Computed values

Compound	Symmetry	System	Functional	Remark	Result
Rh<sub>3</sub>Te<sub>2</sub>/AlN(10-10) Schottky contact	-	-	r2SCAN with HSE06 band edges	this method failed its lab check	electron Schottky barrier 3.27 eV; hole Schottky barrier 2.34 eV
Ca2RhPt3Sn4	P-4m2	-	r2SCAN	-	worst-axis resistivity scaling figure of merit ρ<sub>0</sub> × λ 74.7 ×10⁻¹⁶ Ω m²
TlHSeO<sub>4</sub>	P2<sub>1</sub>/m	-	r2SCAN	-	number of 4p electrons per selenium atom in filled states 1.5; centroid of the occupied Se 4p PDOS (E<sub>VBM</sub> = 0) -5.46 eV; number of 2p electrons per oxygen atom in filled states 4.8; centroid of the occupied O 2p PDOS (E<sub>VBM</sub> = 0) -2.45 eV
Ca2NbMoO6	P21/c	at 300 K	r2SCAN+U	-	cubic anharmonic force as a percentage of the harmonic force at classical thermal displacements 15; four-phonon share of heat-carrying phonon scattering in per cent 10; tunnelling contribution as a percentage of thermal conductivity 10
BF<sub>3</sub>	P2<sub>1</sub>/c	-	r2SCAN+rVV10 shifted to the HSE06 gap	-	refractive index at 589 nm in a direction 53° from the a axis 1.31; refractive index n<sub>b</sub> at 589 nm 1.32; 589 nm refractive index for polarization 36° off the c-axis 1.34
X1-Lu<sub>2</sub>SiO<sub>5</sub>	-	Cu-for-Si substitution (Cu<sub>Si</sub>), 1 of 4 replaced	HSE06	-	lattice constant a 9.158 Å; b 6.658 Å; lattice constant c 6.679 Å; average distance from the dopant site to its 4 nearest neighbors 1.807 Å; atomic volume change ΔΩ/Ω<sub>0</sub> 1.860 %
Ac<sub>2</sub>MgSnS<sub>6</sub>	P2<sub>1</sub>/c	-	r2SCAN	-	electric field gradient V<sub>zz</sub> at Mg 0.87 ×10²¹ V/m²; η<sub>Q</sub>(Mg) 0.16; modulus of the magnesium nuclear quadrupole coupling e²Qq/h 4.19 MHz; highest pure quadrupole resonance frequency of magnesium 1.25 MHz; electric field gradient V<sub>zz</sub> at Ac -13.3 ×10²¹ V/m²; η<sub>Q</sub>(Ac) 0.32
CdGaSbSe(010) slab	Pca2<sub>1</sub>	-	r2SCAN+rVV10	-	valence band maximum below the vacuum level 5.01 eV
TaV<sub>2</sub>S<sub>6</sub>	R-3	-	v2-sregTM	-	average DOS within approximately ±0.2 eV of the Fermi level 0.553 states/eV per atom; spin polarization around the Fermi energy 72.42 %; highest spin moment of any atom 1.317 μB
Cu<sub>2</sub>HfSe<sub>3</sub>	P2<sub>1</sub>/m	-	r2SCAN+rVV10	-	B<sub>0</sub> 33 GPa
Pd<sub>7</sub>AlGe<sub>2</sub>	I4/mmm	-	r2SCAN	-	ΔH<sub>f</sub> -0.56 eV/atom
Hg2MgZn3S6	Cm	-	PBEsol	-	polycrystalline shear wave velocity 2.073 km s⁻¹; θ<sub>D</sub>^el 248.7 K; reciprocal of the direction-averaged inverse hole effective mass 0.338 mₑ